First-principles data

crystal & functional & remark & result \\
\hline
1L-Sb$_2$Te$_2$Se/1L-SnS$_2$ & r²SCAN+rVV10 with HSE06 band edges & this method failed a lab check: barrier for holes & valence band step from Sb$_2$Te$_2$Se to SnS$_2$ -2.029 eV \\
1L-WSeS/1L-Mo$_x$W$_{1-x}$S$_2$ (x = 0.5) & r²SCAN+rVV10 with HSE06 band edges & this method failed a lab check: barrier for holes & valence band step from WSeS to Mo$_{0.5}$W$_{0.5}$S$_2$ -0.145 eV \\
1L-GaGeTe/1L-GaS & r²SCAN+rVV10 with HSE06 band edges & this method failed a lab check: barrier for holes & valence band step from GaGeTe to GaS -1.516 eV \\
ZrSe2 on HfS2 & r²SCAN+rVV10 with HSE06 band edges & this method failed a lab check: barrier for holes & valence band step from ZrSe$_2$ to HfS$_2$ -0.873 eV \\